First-principles data

## MoNiB2 [Pnma]
PBEsol, quasi-harmonic to first order, at constant pressure, with the electrons' part, if any results
Cp at 300 K (PBEsol): 74.4 J/(mol K)